Computed values

We ran vdW-DF on Ca2MgNBi [#123] and found that its volume of the unit cell (5 atoms) is 112.1 Å³.

When ordered PbSe0.5Te0.5 [#141] is calculated with PET-OMat-S (machine-learned potential), the cell volume V is 524.5 Å³ and the number of atoms in the cell is 16.